Calculated properties

## Y8Pd2Au (C2/m)
r²SCAN results
Curie Weiss temperature: 75 K

## CrZnO2 (#166)
r²SCAN results
density of states within about 0.2 eV of the Fermi level: 0.352 states/eV per atom
mean Fermi velocity: 3.176 10⁵ m/s
spin polarisation near the Fermi level: 50.65 %
largest spin moment on one atom: 2.793 μB

## GdPtF7 (P21/c)
r²SCAN results
sizes of spin moments (with spin-orbit coupling, Gd): 6.81 μB

## Ca2MgPd2Ga5 (#127)
r²SCAN results
field gradient Vzz (Ca): -3.75 ×10²¹ V/m²
field gradient's asymmetry (Ca): 0.32
quadrupole coupling size (Ca): 3.70 MHz
highest NQR line (Ca): 0.784 MHz
field gradient Vzz (Mg): -0.57 ×10²¹ V/m²
field gradient's asymmetry (Mg): 0.00

## BaPt(SO4)2 (#12)
r²SCAN results
electron mass (along b): 0.81 m_e

## Al2SiTe (#122)
HSE06+D3 results
electronic permittivity: 9.38
lowest optical vibration at Γ: 75 cm⁻¹
highest vibration at Γ, with the longitudinal shift: 511 cm⁻¹

## MgNiP4O12 (C2/c)
r2SCAN+U results
elastic constant (C11): 98.5 GPa
elastic constant (C12): 36.6 GPa
elastic constant (C13): 39.9 GPa
elastic constant (C22): 149 GPa
elastic constant (C23): 66.6 GPa
elastic constant (C33): 120 GPa

## CoNi3Si8 (#221), at 600 K
r²SCAN results
median free path (heat carriers): 15 nm
median speed (heat carriers): 3.9 km/s
median lifetime (heat carriers): 3.8 ps

## Ag2GeSn (P4/mmm)
MACE-MPA-0 (machine-learned potential) results
volume: 20.6 Å³ per atom

## MgIn3 (#123)
r²SCAN results
elastic constant (C11): 58.8 GPa
elastic constant (C12): 33.4 GPa
elastic constant (C13): 38.4 GPa
elastic constant (C33): 50.1 GPa
elastic constant (C44): 5.4 GPa
elastic constant (C66): 9.9 GPa

## TaW2B6 (#166), -1.5% uniaxial strain along [11-20]
PBEsol results
remark: without LO-TO splitting
highest zone-center phonon: 926 cm⁻¹

## Gd2CuTiO6 (#11)
r2SCAN+U results
volume: 11.6 Å³ per atom

## Ag2AlAsS4 (P1)
r²SCAN results
field gradient Vzz (Al): -2.56 ×10²¹ V/m²
field gradient's asymmetry (Al): 0.37
quadrupole coupling size (Al): 9.08 MHz
highest NQR line (Al): 2.65 MHz
field gradient Vzz (As): -13.7 ×10²¹ V/m²
field gradient's asymmetry (As): 0.18

## tetragonal HfO2(001) covered by ZnAl2Se4(001)
r2SCAN+rVV10 with HSE06 band edges results
valence offset (film less substrate): 2.93 eV
conduction offset (film less substrate): -0.14 eV

## Ba2YPdO6 (#225)
r²SCAN results
calculated whole band gap of the insulating spin: 2.32 eV

## Ta2WSe6 (#12)
r2SCAN+rVV10 results
states at the Fermi level per eV per atom of its element (Ta 5d): 0.39
states at the Fermi level per eV per atom of its element (W 5d): 0.63
states at the Fermi level per eV per atom of its element (Se 4p): 0.17

## Ca2PtSn (P21/m)
r²SCAN results
elastic constant (C44): 9.0 GPa
elastic constant (C55): 17.1 GPa
elastic constant (C15): -5.2 GPa
elastic constant (C25): -11.2 GPa
elastic constant (C35): -9.1 GPa

## Cs2LiNiCl6 (#164)
r²SCAN results
Curie temperature: 86 K
mean field temperature: 169 K
Curie Weiss temperature: 169 K
magnon bandwidth: 131 meV

## Ti10AlSb5 (#97)
r²SCAN results
volume: 18.1 Å³ per atom

## NaBrO2·3H2O (#2)
r2SCAN+rVV10 results
electrons per atom (filled shells, H 1s): 0.4
band centre from the valence band top (filled shells, H 1s): -7.51 eV
electrons per atom (filled shells, Br 4p): 3.6
band centre from the valence band top (filled shells, Br 4p): -4.80 eV
electrons per atom (filled shells, O 2p): 4.9
band centre from the valence band top (filled shells, O 2p): -3.86 eV

## La3CuAl3Sn2 (P-62m)
r²SCAN results
calculated band gap: 0.00 eV

## AgCu2In4 (#166)
PET-OMat-S (machine-learned potential) results
shear modulus (Hill average): 17.66 GPa
Young's modulus (Hill average): 47.81 GPa
elastic constant C11: 73.05 GPa
elastic constant C12: 46.65 GPa
elastic constant C13: 41.17 GPa
elastic constant C33: 87.27 GPa

## MnIr2Zn (#225)
r²SCAN results
remark: metallic, and in good metals electrons carry most of the heat
bulk over shear modulus: 2.17
longitudinal sound speed: 4.93 km/s
transverse sound speed: 2.63 km/s
mean sound speed: 2.94 km/s
Debye temperature: 367 K
minimum lattice thermal conductivity: 1.0 W/(m K)

## B2 RbBr, valence-band holes
r2SCAN + SOC results
highest power factor over relaxation time (300 K): 49 ×10¹⁰ W/(m K² s)
highest power factor over relaxation time (600 K): 80 ×10¹⁰ W/(m K² s)
highest power factor over relaxation time (900 K): 88 ×10¹⁰ W/(m K² s)